formula  symmetry  functional  unit cell volume [Å³]  number of formula units Z  volume per atom [Å³]
C6H18Si2Te  No. 15  r2SCAN+rVV10  1155  4  10.70